Q: What does r2SCAN with HSE06 band edges give for N on S's site in Ca(SCN)2 (space group C2/c) (in equilibrium with the phases into which the crystal would decompose)?
A: The defect formation energy ΔHD,q (q = +1, EF = EV) is 1.31 eV, the defect formation energy ΔHD,q (q = 0, EF = EV) is 1.82 eV and the defect formation energy ΔHD,q (q = -1, EF = EV) is 3.23 eV.